First-principles data

compound; symmetry; functional; result
LuMn2B2; I4/mmm, No. 139; DFT (r2SCAN); cell volume (10 atoms) 117.0 Å³
Al2NP; P3m1, No. 156; DFT (LDA); volume of the conventional unit cell (Z = 1) 58.33 Å³
Nb5O6; C2/m, No. 12; DFT (r2SCAN); "unit-cell volume 272.1 Å³; number of atoms in the cell 22; volume per atom 12.37 Å³"
Ga3Al2N2As3; R3m, No. 160; DFT-PBEsol; "unit cell volume (hexagonal axes) 535.7 Å³; number of atoms in the cell 30; volume per atom 17.86 Å³"
EuPdGe3; I4mm, No. 107; DFT (r2SCAN); "unit cell volume (10 atoms) 201.0 Å³; volume per atom 20.10 Å³"
CuAg3Zn2Zr2Se8; C2, No. 5; DFT-PBEsol; unit cell volume (32 atoms) 774.9 Å³
Cs4PdNiSb4; C2/m, No. 12; DFT-PBEsol; "volume of the conventional unit cell (Z = 2) 739.2 Å³; volume per atom 36.96 Å³"
MgPt2; I41/amd, No. 141; DFT (r2SCAN); "cell volume V 368.6 Å³; number of atoms in the cell 24; volume per atom 15.36 Å³"